First-principles data

## ordered AlSb0.5As0.5 (space group I-42d), (101) surface plane, a half-occupied layer of Al termination above As
r2SCAN+rVV10 results
specific surface energy: 1.2 J/m^2

## pyrochlore Nb2Cd2O7, (211) surface plane
DFT (r2SCAN) results
remark: may be polar
specific surface energy: 1.3 J/m^2

## Al2Cu4AgNi (space group R3m), (11-20) surface plane, 6.2 Å film
SG4 results
remark: doubtful: it includes the strain energy of another functional's geometry
specific surface energy: 1.6 J/m^2

## Ga2BaAs2 (space group P2/m), (110) surface plane
DFT (r2SCAN) results
specific surface energy: 0.5 J/m^2